Within GGA-PBEsol, In3Al4P4As3 in R3m is found to have a calculated minimum direct band gap of 0.687 eV.
A Sr interstitial in rock-salt SrTe (defect formation energy minimized over growth conditions) was studied in r2SCAN+rVV10 with HSE06 band edges (remark: further charges may be stable), where its defect formation energy with E_F halfway between the VBM and CBM equals 1.78 eV.
Within r²SCAN, La2InSn5 in Pbam is found to have a La 5d partial density of states at the Fermi level per eV per La atom of 0.38, a La 4f partial density of states at the Fermi level per eV per La atom of 0.19, an In 5s partial density of states at the Fermi level per eV per In atom of 0.068, an In 5p partial density of states at the Fermi level per eV per In atom of 0.29, a Sn 5s partial density of states at the Fermi level per eV per Sn atom of 0.060 and a Sn 5p partial density of states at the Fermi level per eV per Sn atom of 0.36.
Within GGA-PBEsol, ScVO4 in P2/c is found to have a lowest zone-center optical phonon frequency (negative if imaginary) of 82.65 cm⁻¹, an average high-frequency dielectric constant of 6.713 and a polarization-averaged long-wavelength refractive index of 2.591.
Pt2Ge3(100) (Pnma) on top of Tl2O(0001) (R-3m) was studied in r2SCAN+rVV10 (remark: this method failed a lab check: work of separation), where its work of separation (WoS) equals 1.33 J/m2.
Within r2SCAN+rVV10 shifted to the HSE06 gap, Rb2LiUS4 in P2/m is found to have an index of refraction at 589 nm for light polarized 47° from the c-axis of 2.13, a refractive index along the b axis at 589 nm of 2.33 and a refractive index at 589 nm in a direction 30° from the a axis of 2.44.
Within r²SCAN, NbMnNiPt in Pmmm is found to have a DOS at the Fermi level (SOC included) of 0.31 per eV per atom and a cohesive energy per atom with spin-orbit coupling (SOC) of 5.23 eV atom⁻¹.
Within r2SCAN+rVV10, MgCdTe2 (10-10) in P3m1 (top layer MgTe, then CdTe and, on the other side, top layer CdTe, then MgTe) is found to have a mean E_surf of 0.38 J/m2 and a mean tensile surface stress τ (in-plane average) of 0.2 N/m.